r2SCAN+rVV10 predicts that UPr2Rb2Se6 (C2/m, #12) has a conventional cell volume of 765.6 Å³, a number of atoms in the cell of 22 and a volume per atom of 34.80 Å³.
DFT-r2SCAN gives NaV3O7 (Pnma) a volume of the unit cell of 550.4 Å³, a number of formula units Z of 4 and a volume per atom of 12.51 Å³.
r2SCAN+rVV10 gives Mo2Cs3Br9 (P63/mmc, #194) a conventional cell volume of 917.0 Å³ and a number of formula units Z of 2.
HSEsol predicts that AuMgRbS2 (Cmme, #67) has a unit cell volume of 503.6 Å³ and a number of atoms in the cell of 20.
DFT-r2SCAN predicts that V2CuO5 (P-1, #2) has a unit-cell volume of 184.6 Å³ and a number of atoms in the cell of 16.
DFT-HSE06 predicts that AlK2H5 (P4/mmm, #123) has a volume of the conventional unit cell of 124.3 Å³, a number of atoms in the cell of 8 and a volume per atom of 15.54 Å³.
PET-MAD-S 1.6 (machine-learned potential) gives Hg3SeTe2 (Pmm2, #25) a unit cell volume of 402.9 Å³ and a number of formula units Z of 2.
DFT-PBE predicts that FeSi-type RuSi (P213, #198) has a conventional cell volume of 106.2 Å³ and a number of formula units Z of 4.
HSEsol gives In5N2P2Sb (R3m, #160) a unit cell volume (hexagonal axes, 30 atoms) of 665.2 Å³.
EAM (force field) predicts that Ni4PdPt3 (P4mm, #99) has a unit-cell volume (8 atoms) of 101.6 Å³ and a volume per atom of 12.70 Å³.
DFT-r2SCAN gives La2Mg (I4/mmm) a unit cell volume (Z = 2) of 203.5 Å³.
DFT-r2SCAN predicts that In3RhPd2 (P-3m1, #164) has a cell volume V (Z = 1) of 102.6 Å³.
DFT-PBE gives ordered MgSi0.25Ge0.75 (Amm2, #38) a unit cell volume (16 atoms) of 311.1 Å³.
DFT-r2SCAN gives Pt2DySi2 (P4/nmm, #129) a volume of the conventional unit cell of 170.7 Å³ and a number of atoms in the cell of 10.
DFT-r2SCAN predicts that MgZrB2O6 (R-3, #148) has a unit cell volume (hexagonal axes, 30 atoms) of 295.8 Å³.
HSE06+D3 predicts that Al2CdSe2S2 (R-3m, #166) has a cell volume (hexagonal axes) of 471.2 Å³, a number of atoms in the cell of 21 and a volume per atom of 22.44 Å³.